r2SCAN+rVV10 predicts that Na2InSbSe4 (P2/m) has a m_e* of 0.34 mₑ.
WC gives Li4HF3 (Pm-3m) (+0.75% axial strain in the [111] direction) a m_e* of 1.21 mₑ.
r2SCAN+rVV10 gives Fr2InBr5 (I4mm) a m_e* of 0.51 mₑ.
r2SCAN gives In2ScAsS3 (Cm) a m_e* of 0.21 mₑ.
SOGGA predicts that ZnTiO3 (Cmc21) (remark: doubtful) has a m_e* of 2.02 mₑ.
r2SCAN gives AcTiTaO6 (C2) a m_e* of 5.20 mₑ.
r2SCAN+rVV10 gives LaAgSnSe3 (P21/m) a m_e* of 0.73 mₑ.
r2SCAN predicts that KSrBiHfO6 (F-43m) has a m_e* of 0.38 mₑ.
r2SCAN predicts that BaSr2CuF8 (P-1) has a m_e* of 48.00 mₑ.
r2SCAN+rVV10 predicts that CsBBr3 (Pnnm) has a m_e* of 0.58 mₑ.
r2SCAN+rVV10 gives C2H18CdN2O12S2 (P-1) a m_e* of 0.84 mₑ.
r2SCAN+rVV10 predicts that NaScCl4 (Pbcn) has a m_e* of 8.40 mₑ.
r2SCAN+U gives Mg6MnFeO8 (P4/mmm) a m_e* of 0.36 mₑ.
r2SCAN predicts that RbNa2BN2 (I4/mmm) has a m_e* of 0.40 mₑ.
r2SCAN+U gives AgCrP2O7 (P21/c) a m_e* of 4.50 mₑ.
PBEsol predicts that Na3PO4 (I-42m) has a m_e* of 0.50 mₑ.